formula & space group & functional & formation energy [eV/atom] \\
\hline
Ru-Rh-Zn compound RuRh2Zn & P4/mmm, no. 123 & DFT-r2SCAN & -0.18 \\
Ag-In-Bi compound Ag4InBi & F-43m, no. 216 & RPA@r²SCAN & 0.03 \\
cesium rubidium arsenide (Cs6RbAs) & C2/c, no. 15 & DFT-r2SCAN & -0.19 \\
lithium mercury plutonium chloride (Li2HgPuCl8) & P2/m, no. 10 & r²SCAN+U & -1.70 \\